Task: estimate the PBEsol result for the cesium potassium scandium telluride CsKSc2Te4 (C2/m).
Answer: unit cell volume (32 atoms) 1060 Å³

Task: estimate the PBE+D4 result for As2Te2S (R3m).
Answer: volume of the unit cell (hexagonal axes, 15 atoms) 362.7 Å³

Task: estimate the r²SCAN+D3(BJ) result for In2TeSe (P-6m2).
Answer: volume of the unit cell (8 atoms) 261.0 Å³ and volume per atom 32.63 Å³

Q: What does MACE-MPA-0 (machine-learned potential) give for LaSH (P-6m2)?
A: The unit cell volume is 54.90 Å³, the number of atoms in the cell is 3 and the volume per atom is 18.30 Å³.

Q: What does SevenNet-0 (machine-learned potential) give for PbCdSeTe (R3m)?
A: The cell volume V (hexagonal axes, 12 atoms) is 349.0 Å³ and the volume per atom is 29.08 Å³.

Task: estimate the PET-OMat-S (machine-learned potential) result for the lead silicide PbSi3 (P-4m2).
Answer: volume of the conventional unit cell 99.80 Å³, number of atoms in the cell 4 and volume per atom 24.95 Å³

Task: estimate the r2SCAN result for bct In.
Answer: unit cell volume 52.60 Å³ and number of atoms in the cell 2

Task: estimate the HISS result for TaNbAs4 (P1).
Answer: conventional cell volume 105.9 Å³ and number of formula units Z 1

Q: What does PBEsol give for the vanadium chromium boride VCr3B2 (Fmm2)?
A: The unit-cell volume is 225.6 Å³, the number of formula units Z is 4 and the volume per atom is 9.399 Å³.

Q: What does r2SCAN give for Lu2W3Os intermetallic (R-3m)?
A: The unit cell volume (hexagonal axes) is 335.9 Å³ and the number of formula units Z is 3.

Q: What does PBEsol give for ScBN2 (P3m1)?
A: The cell volume is 39.80 Å³ and the number of formula units Z is 1.

Task: estimate the r²SCAN+rVV10 result for Hg2Ge2As3P (C2).
Answer: conventional cell volume 388.2 Å³, number of formula units Z 2 and volume per atom 24.26 Å³